Computed values

Crystal & Symmetry & Theory & Result \\
\hline
MgAg₂Ga & P6₃/mmc, no. 194 & DFT (r2SCAN) & unscreened Drude plasma energy 6.76 eV; minimum Drude plasma frequency over polarization directions 4.94 eV; lowest plasmon frequency 10.49 eV; LSPR quality factor −ε′/ε″ (λ = 633 nm) 0.46; solar absorptivity of the opaque material 30 %; T_vis of a 10 nm film 23 % \\
La₃Au₂In₄ & C2/m, no. 12 & DFT (r2SCAN) & unscreened Drude plasma energy 2.28 eV; minimum Drude plasma frequency over polarization directions 1.94 eV; lowest plasmon frequency 11.59 eV; solar absorptivity of the opaque material 45 %; T_vis of a 10 nm film 22 %; width of the photon-energy range with hyperbolic dispersion 0.00 eV \\
Y3HfGa12 & P4/mmm & DFT (r2SCAN) & unscreened Drude plasma energy 5.72 eV; minimum Drude plasma frequency over polarization directions 5.33 eV; lowest plasmon frequency 14.31 eV; LSPR quality factor −ε′/ε″ (λ = 633 nm) 0.39; solar absorptivity of the opaque material 28 %; T_vis of a 10 nm film 13 % \\
Sr3Pd2Pt2Ga4 & P-3m1 & DFT (r2SCAN) & unscreened Drude plasma energy 5.19 eV; minimum Drude plasma frequency over polarization directions 3.79 eV; lowest plasmon frequency 11.41 eV; LSPR quality factor −ε′/ε″ (λ = 633 nm) 0.48; solar absorptivity of the opaque material 35 %; T_vis of a 10 nm film 36 % \\